crystal; space group; functional; remark; result
YFe11Si; C2/m; r²SCAN; -; net moment 27.45 μB/formula unit
BaFeGeO6; P312, trigonal; PBEsol; another spin order may be lower; magnetic moment 2.00 μB per formula unit
Cs3VF8; P6_3mc, hexagonal; r²SCANh; -; magnetic moment 0.00 μB per formula unit
Fe2Co3Ga; C2/m, monoclinic; PBEsol+SOC; another spin order may be lower; total spin moment 9.77 μB/formula unit
Tl5VF9; Pmc2_1, orthorhombic; r²SCAN; another spin order may be lower; total spin moment per formula unit 1.01 μB
MgZnScAlS5; P2_1/m, monoclinic; optB86b-vdW; -; magnetic moment 0.00 μB per formula unit
Ba2Ni3N2; Cmce; r²SCAN; -; total spin moment per formula unit 1.21 μB
LiAu2; Immm, orthorhombic; r²SCAN; -; magnetic moment 0.00 μB per formula unit
KAlPCl7; R3, rhombohedral; PBE; -; net magnetic moment 0.00 μB/formula unit
K2TiS3; Amm2, orthorhombic; r²SCAN; -; magnetic moment 0.00 μB/formula unit
CoOs3Si4; Im-3m, cubic; r²SCAN; the magnetic order is undecided; magnetic moment 0.89 μB per formula unit
Ru2NbSn; Fm-3m, cubic; PBE; -; magnetic moment 0.6 μB/formula unit
GdZnAsO; P4/nmm, tetragonal; LC-ωPBE; other calculations of this phase find no net moment; net magnetic moment 7.0 μB per formula unit
YNiGe3; Cmmm, orthorhombic; r²SCAN; -; net moment 0.00 μB/formula unit
nickelous oxide (NiO); R3m, rhombohedral; PBEsol; other calculations of this phase find no net moment; magnetic moment per formula unit 1.68 μB
ZrSnGe; Cmcm, orthorhombic; r²SCAN; -; net magnetisation 0.00 μB per formula unit
Fr2NpO2Br4; P2_1/c, monoclinic; r²SCAN+rVV10; -; total magnetic moment per formula unit 0.00 μB
MnFe2CoNi; Fmm2, orthorhombic; r²SCAN; another spin order may be lower; magnetic moment 8.78 μB/formula unit
AgVF6; C2/m, monoclinic; r²SCANh; -; magnetic moment per formula unit 0.00 μB
HfTi2B4; Immm, orthorhombic; r²SCAN; -; total spin moment 0.00 μB per formula unit
NaCl-type PaAs; -; r²SCAN; -; net magnetic moment per f.u. 0.00 μ_B
Na6Fe2(CO3)4(SO4); Fddd; r²SCAN+U; -; net magnetic moment 0.00 μB/formula unit
LaPtSn; P6_3mc, hexagonal; r²SCAN; -; magnetic moment 0.00 μB/formula unit
Rb2Se2O7; C2/c; r²SCAN; -; total spin moment 0.00 μB/formula unit